wurtzite ZnO (P63mc), Mg on Zn's site next to a vacancy of O / r2SCAN meta-GGA / minimum energy found with respect to the nearest pair for charge +2 and defect–defect distance 3.23 Å -0.24 eV / minimum energy found with respect to the nearest pair for charge +2 and defect–defect distance 3.79 Å -0.25 eV / minimum energy found with respect to the nearest pair for charge +2 and defect–defect distance 4.57 Å -0.19 eV
zinc blende AlAs, Be–vacancy defect pair (BeAl–VAl) / r2SCAN meta-GGA (remark: Be_Al–v_Al can rearrange into a lower defect) / minimum energy found with respect to the nearest pair for charge -4 and defect–defect distance 5.68 Å -0.35 eV
monoclinic ZrO2 (P21/c), C on O's site next to Y on Zr's site / r2SCAN meta-GGA / minimum energy found with respect to the nearest pair for charge -3 and defect–defect distance 3.88 Å -0.49 eV / minimum energy found with respect to the nearest pair for charge -3 and defect–defect distance 4.05 Å -0.45 eV / minimum energy found with respect to the nearest pair for charge -3 and defect–defect distance 4.27 Å -0.45 eV / minimum energy found with respect to the nearest pair for charge -3 and defect–defect distance 4.4 Å -0.49 eV / minimum energy found with respect to the nearest pair for charge -3 and defect–defect distance 4.47 Å -0.43 eV / minimum energy found with respect to the nearest pair for charge -3 and defect–defect distance 4.52 Å -0.31 eV